Simulation summary

Task: estimate the r2SCAN result for CaAg10In2 (Fmmm).
Answer: width of the energy range where the principal components of Re ε differ in sign 0.00 eV and absorptive part ε_2 of the interband dielectric function averaged from 800 to 2500 nm 54

Task: estimate the r2SCAN+U result for Cu2CoSiO5 (C2/c, #15).
Answer: G 31 GPa and E 84 GPa